First-principles data

cubic PdSeS (P2_13, no. 198) by DFT-PBEsol (remark: doubtful: the cell and its end members may not have kept one structure) -> energy relative to the composition-weighted average of PdSe2 and PdS2 in their Pa-3 forms 20.13 meV/atom
RhPt2Sn (P4/mmm), +2.4% uniaxial strain along [110], other dimensions held by DFT-r2SCAN (remark: without LO-TO splitting) -> highest Γ-point phonon frequency 189 1/cm
Cs2GeF6 (Fm-3m) by DFT-r2SCAN -> first-neighbor distance r(Ge–F) 1.81 Å, first-neighbor distance r(Cs–F) 3.20 Å
amorphous As40S35Te25 by r2SCAN+rVV10 (remark: a learned potential made the glass) -> dens. 4.169 g/cc, Young's modulus of elasticity 16.624 GPa, average number of nearest neighbors per atom 2.416, average nearest-neighbor bond length 2.439 Å, formation energy per atom 0.010 eV/atom
tetragonal MnTiIrO6 (P4_2nm, no. 102) by DFT-HSE06 -> B (HSE06) 265 GPa, shear modulus (HSE06) 111 GPa, E (HSE06) 293 GPa
triclinic Sr2MoO5 (P1, no. 1) by r2SCAN shifted to the HSE06 gap -> long-wavelength limit of the optical refractive index n∞ 1.92, optical dielectric constant 3.69, real part of the complex refractive index at 589 nm 1.97, zero-frequency electronic birefringence Δn(0) 0.042, birefringence value (Δn) at λ = 589 nm 0.049, Abbe value 24
Nb4GaSiN2 (P-6m2) by HSE12 -> theoretical band gap 0.0 eV
orthorhombic ordered Ba0.5Sr0.5Ru2GeAs0.5P0.5 (Amm2, no. 38) by PET-OMAD-S (machine-learned potential) -> vt (polycrystal) 2.713 km s⁻¹, elastic Debye temperature θD 334.0 K